First-principles data

Q: What does r2SCAN meta-GGA give for Na3YbF7 [Cm, #8]?
A: The total magnetic moment per atom is 0.18 μB/atom.

Task: estimate the r2SCAN+D3(BJ) result for As substituting for S (site 3 of 7) in ZrSn3S7Se [P1] (1 in 14).
Answer: lattice parameter a 3.705 Å, b 6.420 Å, c 12.32 Å, ⟨d⟩ from the doped site to its 3 NNs 2.739 Å and volume change per atom -0.217 %

Q: What does optPBE-vdW give for C54 titanium digermanide [Fddd, #70]?
A: The DOS within ~0.2 eV of E_F is 0.378 states/eV per atom.

Q: What does r2SCAN meta-GGA give for Cu2ZnInSe4 [I-42m, #121]?
A: The unscreened free-electron (Drude) plasma energy is 2.77 eV, the minimum unscreened plasma energy over polarizations is 2.55 eV, the energy of the lowest-lying plasmon is 1.38 eV, the spectral width of the transmission window above the plasmon is 0.44 eV, the solar energy absorption of an opaque layer is 70 % and the fraction of daylight transmitted by a 10-nm-thick film is 82 %.

Q: What does r2SCAN meta-GGA give for CuTiO3 (copper titanate) [P-1, #2]?
A: The Cu RMS displacement per axis at 298 K is 0.078 Å, the Ti RMS displacement per axis at 298 K is 0.069 Å and the O RMS displacement per axis at 298 K is 0.079 Å.

Task: estimate the DFT-LDA result for In2Ga3P4As [Imm2] (remark: doubtful: it includes the strain energy of another functional's geometry).
Answer: E_form -0.30 eV atom⁻¹

Task: estimate the r2SCAN with HSE06 band edges result for Va(As) in Hf2RhIrAs2 [Pm, #6] (Wyckoff position 1b at (0.62, 0.5, 0.38), most favourable chemical potential limit for the defect).
Answer: E_form at the VBM (q = +1) 3.25 eV, E_form at the VBM (q = 0) 3.70 eV and E_form at the VBM (q = -1) 4.40 eV

Q: What does r2SCAN+rVV10 give for Sn(100) on a NiGe(210) substrate?
A: The W_sep is 1.70 J m⁻², the min(W_sep, 2γ_metal) is 1.19 J m⁻², the contact angle is 0 degrees and the equilibrium interfacial distance d_0 is 1.87 Å.

Q: What does HSE06 hybrid DFT give for PrPdP [P6_3/mmc, #194]?
A: The undoped conductivity σ along lattice vector a divided by scattering time τ at 300 K is 180 ×10¹⁸ per Ω m s, the undoped conductivity σ along lattice vector a divided by scattering time τ at 600 K is 180 ×10¹⁸ per Ω m s, the undoped conductivity σ along lattice vector a divided by scattering time τ at 900 K is 180 ×10¹⁸ per Ω m s, the σ_c/τ (undoped, 300 K) is 50 ×10¹⁸ per Ω m s, the σ_c/τ (undoped, 600 K) is 52 ×10¹⁸ per Ω m s and the σ_c/τ (undoped, 900 K) is 57 ×10¹⁸ per Ω m s.

Task: estimate the HSE06 hybrid DFT result for a random substitutional alloy of Ca4Bi0.467Sb1.533O [I4/mmm, #139].
Answer: computed E_gap 1.51 eV

Q: What does r2SCAN meta-GGA give for Ir-193 Moessbauer spectrometry of CdIr2F12 [C2/c, #15]?
A: The isomer shift at Ir nuclei with respect to a metallic Ir absorber is -0.41 mm/s.

Q: What does TASK give for MgMnSe2 [P-4m2, #115] ((001) in-plane biaxial strain of +2%)?
A: The total magnetic moment per atom is 1.25 μB/atom.

Q: What does r2SCAN+U give for the (110) surface of melilite Sr2CoSi2O7 (Sr-terminated, with 2 O beneath, from the bulk band edges)?
A: The E_vac − E_CBM is 0.55 eV.

Task: estimate the r2SCAN meta-GGA result for La3Ni2In7 [Cmmm, #65].
Answer: unscreened free-electron (Drude) plasma energy 3.36 eV, minimum unscreened plasma energy over polarizations 1.94 eV, energy of the lowest-lying plasmon 11.83 eV, LSPR quality factor −ε′/ε″ (λ = 633 nm) 0.08, solar energy absorption of an opaque layer 41 % and fraction of daylight transmitted by a 10-nm-thick film 27 %

Q: What does HSE06 hybrid DFT give for CaEu2(BO3)2 [C2/m, #12]?
A: The computed E_gap is 2.15 eV.

Task: estimate the HSE06 hybrid DFT result for the (110) surface of Y3CuO6 [P-1, #2] (O-terminated, with O and Y beneath, from the bulk band edges).
Answer: surface IP 6.68 eV

Task: estimate the r2SCAN meta-GGA result for LaBe3P3 [Pnma, #62].
Answer: shortest Be–P bond length 2.17 Å and shortest La–P bond length 2.97 Å

Q: What does r2SCAN meta-GGA give for Ca3LaIr8 [P3m1, #156]?
A: The interband ε_2 at 3 eV is 14 and the interband ε_2 at 5 eV is 7.0.

Q: What does r2SCAN meta-GGA give for the (001) surface of RhCo [C2/m] (17.3 Å film) (remark: doubtful)?
A: The workfunction is 4.55 eV.

Task: estimate the r2SCAN meta-GGA result for Sc2(TeO3)3 (scandium tellurite) [P6_3/m, #176].
Answer: average on-site harmonic force constant for scandium 257 N/m, average on-site harmonic force constant for tellurium 534 N/m and average on-site harmonic force constant for oxygen 224 N/m

Task: estimate the PET-MAD-S 1.6 (machine-learned potential) result for WRuPtPd [Pmmm, #47].
Answer: minimum optical phonon frequency ω_min at the Γ point (imaginary modes negative) 86.10 1/cm

Q: What does HSE06 hybrid DFT give for Tl2BaTe2 [R-3m]?
A: The computed E_gap is 1.79 eV.

Task: estimate the DFT (PBEsol) result for Nb2Ru [P-3m1, #164] (at p = 4 GPa).
Answer: DOS within ~0.2 eV of E_F 0.485 states/eV per atom

Task: estimate the HSE06 + SOC result for conduction-band electrons in SrLa2O4 [Fd-3m, #227].
Answer: S (600 K, doping 1e+18 cm⁻³) -522 μV K⁻¹, S (600 K, doping 1e+19 cm⁻³) -330 μV K⁻¹, S (600 K, doping 1e+20 cm⁻³) -175 μV K⁻¹ and S (600 K, doping 1e+21 cm⁻³) -79 μV K⁻¹